Simulation summary

crystal & space group & functional & local magnetic moment on Ti [Bohr magnetons] & local magnetic moment on Fe [Bohr magnetons] & local magnetic moment on Rh [Bohr magnetons] \\
\hline
Mg$_{2}$TiFeRh$_{4}$ & P4/mmm & r2SCAN meta-GGA & -0.25 & 3.47 & 0.38 \\